| compound | symmetry | theory | result |
|---|---|---|---|
| triclinic Na₂GeOsO₆ | P1, triclinic | r2SCAN | electron density-of-states effective mass 7.3 m₀; N_C (300 K) 5e+20 per cm³; energy of the next same-spin conduction band above the lowest conduction band 0.13 eV; m_h 6.2 m₀; valence band DOS mass 9.3 m₀; VB effective density of states at 300 K 7.1e+20 per cm³ |
| monoclinic Li₄CrTaO₆ | C2, monoclinic | r²SCAN+U | electron density-of-states effective mass 2.8 m₀; N_C (300 K) 1.2e+20 per cm³; energy of the next same-spin conduction band above the lowest conduction band 0.11 eV; m_h 34 m₀; valence band DOS mass 26 m₀; VB effective density of states at 300 K 3.4e+21 per cm³ |
| monoclinic Na₂MnTi₂Se₆ | C2/m, monoclinic | r2SCAN | electron density-of-states effective mass 3.8 m₀; N_C (300 K) 1.9e+20 per cm³; energy of the next same-spin conduction band above the lowest conduction band 0.00 eV; opposite-spin CB edge relative to the overall CB minimum 0.03 eV; m_h 0.55 m₀; valence band DOS mass 1.5 m₀ |
| tetragonal Cs₂CuMnCl₆ | P4/nmm, tetragonal | r²SCAN+U+rVV10 | electron density-of-states effective mass 2.7 m₀; N_C (300 K) 1.1e+20 per cm³; energy of the next same-spin conduction band above the lowest conduction band 0.00 eV; opposite-spin CB edge relative to the overall CB minimum 3.05 eV; m_h 0.89 m₀; valence band DOS mass 1.4 m₀ |
| monoclinic C₁₄H₁₉N₂O₂ | Cc, monoclinic | r²SCAN+rVV10 | electron density-of-states effective mass 8.1 m₀; N_C (300 K) 5.8e+20 per cm³; energy of the next same-spin conduction band above the lowest conduction band 0.00 eV; opposite-spin CB edge relative to the overall CB minimum 1.14 eV; m_h 34 m₀; valence band DOS mass 10 m₀ |
| triclinic Cs₄Th₂(P₂S₆)₃ | P1̄, triclinic | r²SCAN+rVV10 | electron density-of-states effective mass 5.6 m₀; N_C (300 K) 3.3e+20 per cm³; energy distance from the lowest conduction band to the next 0.00 eV; m_h 3.5 m₀; valence band DOS mass 5.1 m₀; VB effective density of states at 300 K 2.9e+20 per cm³ |
| triclinic SrLaMnSnO₆ | P1, triclinic | r²SCAN+U | electron density-of-states effective mass 1.4 m₀; N_C (300 K) 4e+19 per cm³; energy of the next same-spin conduction band above the lowest conduction band 0.76 eV; opposite-spin CB edge relative to the overall CB minimum 1.59 eV; m_h 1.0 m₀; valence band DOS mass 0.81 m₀ |
| Sr2PuCl8 | C2/m | r²SCAN+rVV10 | electron density-of-states effective mass 13 m₀; N_C (300 K) 1.2e+21 per cm³; energy of the next same-spin conduction band above the lowest conduction band 0.34 eV; opposite-spin CB edge relative to the overall CB minimum 1.01 eV; m_h 2.4 m₀; valence band DOS mass 1.7 m₀ |
| FrLi2H3 | Cmcm | r2SCAN | electron density-of-states effective mass 0.71 m₀; N_C (300 K) 1.5e+19 per cm³; energy distance from the lowest conduction band to the next 0.00 eV; m_h 2.9 m₀; valence band DOS mass 6.8 m₀; VB effective density of states at 300 K 4.5e+20 per cm³ |
| CsMnP | P4/nmm | r²SCAN+rVV10 | electron density-of-states effective mass 0.63 m₀; N_C (300 K) 1.3e+19 per cm³; energy of the next same-spin conduction band above the lowest conduction band 0.00 eV; m_h 0.90 m₀; valence band DOS mass 2.9 m₀; VB effective density of states at 300 K 1.2e+20 per cm³ |
| Cs3NdAs2O6 | P-3m1 | r2SCAN | electron density-of-states effective mass 4.0 m₀; N_C (300 K) 2e+20 per cm³; energy distance from the lowest conduction band to the next 0.00 eV; m_h 1.5 m₀; valence band DOS mass 1.5 m₀; VB effective density of states at 300 K 4.6e+19 per cm³ |
| huntite-type holmium aluminum borate | - | r2SCAN | electron density-of-states effective mass 5.2 m₀; N_C (300 K) 3e+20 per cm³; energy distance from the lowest conduction band to the next 0.48 eV |
| monoclinic Ba₃ScP₃ | P2₁/c, monoclinic | r²SCAN+rVV10 | electron density-of-states effective mass 2.9 m₀; N_C (300 K) 1.3e+20 per cm³; energy distance from the lowest conduction band to the next 0.00 eV; m_h 2.6 m₀; valence band DOS mass 4.5 m₀; VB effective density of states at 300 K 2.4e+20 per cm³ |
| Fr2MgH4 | I4/mmm | r2SCAN | electron density-of-states effective mass 1.0 m₀; N_C (300 K) 2.7e+19 per cm³; energy distance from the lowest conduction band to the next 1.41 eV; m_h 1.1 m₀; valence band DOS mass 3.4 m₀; VB effective density of states at 300 K 1.6e+20 per cm³ |
| monoclinic Mo₂O₂(PO₄)(P₂O₇) | C2/c, monoclinic | r²SCAN+U | electron density-of-states effective mass 7.4 m₀; N_C (300 K) 5.1e+20 per cm³; energy of the next same-spin conduction band above the lowest conduction band 0.00 eV; opposite-spin CB edge relative to the overall CB minimum 1.88 eV; m_h 2.5 m₀; valence band DOS mass 3.8 m₀ |
| triclinic CsHg₂VCl₈ | P1̄, triclinic | r²SCAN+rVV10 | electron density-of-states effective mass 19 m₀; N_C (300 K) 2e+21 per cm³; energy of the next same-spin conduction band above the lowest conduction band 0.81 eV; m_h 24 m₀; valence band DOS mass 8.9 m₀; VB effective density of states at 300 K 6.6e+20 per cm³ |